{"formula": "defect chalcopyrite mercury gallium telluride", "sg": "I-4", "xc": "PET-OMAD-S (machine-learned potential)", "unit cell volume (Z = 2) [Å³]": 437.4, "volume per atom [Å³]": 31.24}
{"formula": "CO2Zr2", "sg": "P21/m", "xc": "r²SCAN+rVV10", "unit cell volume [Å³]": 975.2, "number of atoms in the cell": 80, "volume per atom [Å³]": 12.19}
{"formula": "Co3Au3Sb2", "sg": "P4mm", "xc": "PET-OMat-S (machine-learned potential)", "volume of the conventional unit cell [Å³]": 134.9, "number of formula units Z": 1}
{"formula": "YTaO4", "sg": "I-4m2", "xc": "SevenNet-l3i5 (machine-learned potential)", "conventional cell volume [Å³]": 181.0, "number of atoms in the cell": 12, "volume per atom [Å³]": 15.09}
{"formula": "CdP8Sn", "sg": "P-1", "xc": "r²SCANh", "unit cell volume (10 atoms) [Å³]": 219.9}
{"formula": "Ge2SiN4", "sg": "Pm", "xc": "r2SCAN meta-GGA", "unit cell volume [Å³]": 163.4, "number of atoms in the cell": 14}
{"formula": "BBeLi7", "sg": "P-6m2", "xc": "r2SCAN meta-GGA", "cell volume V [Å³]": 160.7, "number of atoms in the cell": 9}
{"formula": "GaScSeTe2", "sg": "Pnma", "xc": "r2SCAN meta-GGA", "unit cell volume (Z = 4) [Å³]": 588.6}
{"formula": "LiMgPtSn", "sg": "F-43m", "xc": "optB88-vdW", "conventional cell volume [Å³]": 277.5, "number of formula units Z": 4}
{"formula": "CoFeZr4", "sg": "I422", "xc": "MACE-MPA-0 (machine-learned potential)", "unit cell volume (12 atoms) [Å³]": 222.5}
{"formula": "As3Li4PZn4", "sg": "P-43m", "xc": "SCAN", "unit-cell volume [Å³]": 199.2, "number of atoms in the cell": 12, "volume per atom [Å³]": 16.60}
{"formula": "CGe11", "sg": "P3m1", "xc": "DFT (PBE)", "cell volume (Z = 1) [Å³]": 262.8}